First-principles data

[r²SCAN] monoclinic HfO2 [P21/c], interstitial H next to interstitial N (remark: H_i–N_i(-2) can rearrange into a lower defect; the host may rearrange around H_i–N_i(-2); H_i–N_i can rearrange into a lower defect; N_i(-3) can rearrange into a lower defect; the host may rearrange around N_i(-3); N_i can rearrange into a lower defect): binding energy (positive if they attract) (H_i(+1) + N_i(-3) → H_i–N_i(-2)) = 1.86 eV
[HSE06] alpha-quartz SiO2 [P3221], Hf on Si's site next to a vacancy of O: binding energy (positive if they attract) (Fermi level at mid-gap) = 0.06 eV, binding energy (positive if they attract) (Fermi level at the conduction band's bottom) = 0.74 eV, binding energy (positive if they attract) (between neutral defects) = 0.06 eV
[PBE0] β-Si3N4, substitutional B impurity at the Si site next to a substitutional Hf impurity at the Si site: binding energy (positive if they attract) (B_Si(0) + Hf_Si(0) → B_Si–Hf_Si(0)) = 0.48 eV, binding energy (positive if they attract) (B_Si(-1) + Hf_Si(0) → B_Si–Hf_Si(-1)) = 0.38 eV
[r²SCAN] monoclinic ZrO2, substitutional Mg impurity at the Zr site next to the O vacancy: binding energy (positive if they attract) (Mg_Zr(-2) + v_O(+2) → Mg_Zr–v_O(0)) = 1.55 eV, binding energy (positive if they attract) (Mg_Zr(-2) + v_O(+1) → Mg_Zr–v_O(-1)) = 0.87 eV, binding energy (positive if they attract) (Mg_Zr(-2) + v_O(0) → Mg_Zr–v_O(-2)) = 0.04 eV
[HSE06] HfSiO4 [I41/amd], vacancy of Hf next to a vacancy of O: binding energy (positive if they attract) (between neutral defects) = 6.09 eV
[r²SCAN] cubic diamond (C), substitutional Ge next to the C self-interstitial (remark: Ge_C–C_i(-2) may not be converged): binding energy (positive if they attract) (Ge_C(0) + C_i(-2) → Ge_C–C_i(-2)) = 2.56 eV
[r²SCAN] CaF2 [Fm-3m], substitutional Y impurity at the Ca site next to the Ca vacancy: binding energy (positive if they attract) (Y_Ca(+1) + v_Ca(-1) → Y_Ca–v_Ca(0)) = 0.65 eV, binding energy (positive if they attract) (Y_Ca(+1) + v_Ca(-2) → Y_Ca–v_Ca(-1)) = 1.12 eV
[HSE06] beta-Ga2O3 [C2/m], substitutional Fe impurity at the Ga site next to a substitutional Si impurity at the Ga site: binding energy (positive if they attract) (Fe_Ga(+1) + Si_Ga(+1) → Fe_Ga–Si_Ga(+2)) = -0.22 eV, binding energy (positive if they attract) (Fe_Ga(0) + Si_Ga(+1) → Fe_Ga–Si_Ga(+1)) = 0.03 eV, binding energy (positive if they attract) (Fe_Ga(-1) + Si_Ga(+1) → Fe_Ga–Si_Ga(0)) = 0.46 eV
[r²SCAN] diamond cubic Si, C interstitial next to the N interstitial: binding energy (positive if they attract) (C_i(0) + N_i(0) → C_i–N_i(0)) = 3.33 eV, binding energy (positive if they attract) (C_i(0) + N_i(-1) → C_i–N_i(-1)) = 3.29 eV
[HSE06] cubic GaAs, substitutional O impurity at the As site next to a substitutional Si impurity at the Ga site (remark: O_As–Si_Ga(-2) has rearranged away from the named sites; the host may rearrange around O_As(-1)): binding energy (positive if they attract) (O_As(-1) + Si_Ga(+1) + 2 e⁻ → O_As–Si_Ga(-2)) = 1.17 eV
[PBE0] wurtzite ZnO [P63mc], substitutional Ag impurity at the Zn site next to a substitutional Na impurity at the Zn site (remark: a level of Na_Zn may be missing): binding energy (positive if they attract) (Ag_Zn(+1) + Na_Zn(-1) → Ag_Zn–Na_Zn(0)) = 0.59 eV, binding energy (positive if they attract) (Ag_Zn(0) + Na_Zn(-1) → Ag_Zn–Na_Zn(-1)) = 0.20 eV, binding energy (positive if they attract) (Ag_Zn(-1) + Na_Zn(-1) → Ag_Zn–Na_Zn(-2)) = -0.50 eV
[PBE0] hexagonal La2O3, substitutional Ge impurity at the La site next to the H interstitial (remark: the host may rearrange around Ge_La–H_i(0)): binding energy (positive if they attract) (Ge_La(+1) + H_i(-1) → Ge_La–H_i(0)) = 0.96 eV
[PBE0] α-Al2O3 [R-3c], La on Al's site next to a vacancy of Al (remark: La_Al–v_Al(-3) may not be converged; La_Al–v_Al can rearrange into a lower defect; v_Al can rearrange into a lower defect): binding energy (positive if they attract) (La_Al(0) + v_Al(-3) → La_Al–v_Al(-3)) = 0.76 eV
[HSE06] ordered Hf0.5Zr0.5O2 [Pc], O vacancy next to the H interstitial, ordered arrangement of the alloy atoms (remark: the atom fills the vacancy): binding energy (positive if they attract) (Fermi level at mid-gap) = 0.55 eV, binding energy (positive if they attract) (between neutral defects) = 2.81 eV
[r²SCAN] alpha-Ge, substitutional Al next to the Li interstitial: binding energy (positive if they attract) (Al_Ge(-1) + Li_i(+1) → Al_Ge–Li_i(0)) = 0.32 eV
[r²SCAN] 3C-SiC [F-43m], Al on Si's site next to a vacancy of C: binding energy (positive if they attract) (Al_Si(-1) + v_C(+2) → Al_Si–v_C(+1)) = 1.54 eV, binding energy (positive if they attract) (Al_Si(-1) + v_C(+1) → Al_Si–v_C(0)) = 1.19 eV
[HSE06] InGaZnO4 [P2/m], substitutional Sn impurity at the Ga site next to the In vacancy, ordered arrangement of the alloy atoms (remark: Sn_Ga–v_In(-1) can rearrange into a lower defect; Sn_Ga–v_In can rearrange into a lower defect): binding energy (positive if they attract) (Sn_Ga(+1) + v_In(-2) → Sn_Ga–v_In(-1)) = 0.69 eV
[PBE0] c-In2O3, substitutional Hf impurity at the In site next to a substitutional Si impurity at the In site: binding energy (positive if they attract) (Hf_In(+1) + Si_In(+1) → Hf_In–Si_In(+2)) = -0.06 eV
[HSE06] wurtzite GaN, substitutional Mn impurity at the Ga site next to the H interstitial: binding energy (positive if they attract) (Fermi level at the valence band's top) = -0.49 eV, binding energy (positive if they attract) (Fermi level at mid-gap) = 1.10 eV, binding energy (positive if they attract) (Fermi level at the conduction band's bottom) = 0.37 eV, binding energy (positive if they attract) (between neutral defects) = 2.70 eV
[PBE0] rhombohedral LaAlO3 [R-3c], vacancy of Al next to a vacancy of O (remark: the host may rearrange around v_Al–v_O(+3); the host may rearrange around v_Al(+1); a level of v_Al–v_O may be missing): binding energy (positive if they attract) (v_Al(+1) + v_O(+2) → v_Al–v_O(+3)) = 1.40 eV
[PBE0] wurtzite AlN, substitutional Be impurity at the Al site next to a substitutional Be impurity at the Al site: binding energy (positive if they attract) (Be_Al(-1) + Be_Al(0) → Be_Al–Be_Al(-1)) = 0.28 eV, binding energy (positive if they attract) (Be_Al(-1) + Be_Al(-1) → Be_Al–Be_Al(-2)) = -0.60 eV
[HSE06] c-BN, substitutional S impurity at the N site next to the H interstitial: binding energy (positive if they attract) (Fermi level at mid-gap) = -0.49 eV, binding energy (positive if they attract) (Fermi level at the conduction band's bottom) = 1.60 eV, binding energy (positive if they attract) (between neutral defects) = 3.43 eV
[HSE06] zinc-blende InP, substitutional C impurity at the P site next to a substitutional C impurity at the P site: binding energy (positive if they attract) (Fermi level at the valence band's top) = 2.85 eV, binding energy (positive if they attract) (Fermi level at mid-gap) = 0.15 eV, binding energy (positive if they attract) (Fermi level at the conduction band's bottom) = -0.38 eV